Calculated properties

Within r2SCAN+rVV10, TlCrSnS4 (thallium chromium tin sulfide) (Pm, no. 6) is found to have a net magnetic moment of 0.00 μB per formula unit. Bi2GeTeO8 (P-1, no. 2) was studied in DFT-r2SCAN, where its net magnetic moment equals 0.00 μB per formula unit. NbP3O10 (P1, no. 1) was studied in DFT-r2SCAN, where its net magnetic moment equals 0.00 μB per formula unit. NaV2Br8 (C2/m) was studied in r2SCAN+U+rVV10, where its net magnetic moment equals 3.00 μB per formula unit. RbCu2TaSe4 (I-4m2) was studied in r2SCAN+rVV10, where its net magnetic moment equals 0.00 μB per formula unit. Sr2FeNbO6 (strontium iron niobium oxide) (P4/mmm, no. 123) was studied in PBE+rVV10L (remark: other calculations of this phase find no net moment), where its net magnetic moment equals 3.74 μB per formula unit. intermetallic BaHg2Bi2 (P4/nmm, no. 129) was studied in DFT-r2SCAN, where its net magnetic moment equals 0.00 μB per formula unit. Te2SO7 (Pmn21, no. 31) was studied in r2SCAN+D4, where its net magnetic moment equals 0.00 μB per formula unit. EuKGe2O6 (P4/mmm, no. 123) was studied in DFT-r2SCAN (remark: the magnetic order is undecided), where its net magnetic moment equals 6.0 μB per formula unit. Within DFT-r2SCAN, HoRh3C (Pm-3m) (remark: 4f moments left out) is found to have a net magnetic moment of 0.00 μB per formula unit. Within DFT-PBEsol, Ti10Si3B17 (Cmcm, no. 63) is found to have a net magnetic moment of 0.00 μB per formula unit. intermetallic Ni2Au7Ga3 (P4/mmm, no. 123) was studied in DFT-r2SCAN, where its net magnetic moment equals 0.00 μB per formula unit.